DFT results

When PdCs2O2 [Cmc21] is calculated with MACE-MPA-0 (machine-learned potential), the cell volume per atom is 22.2 Å³ per atom. We ran GGA-PBEsol on Cu2CaSi [R-3m] and found that its cell volume per atom is 17.5 Å³ per atom.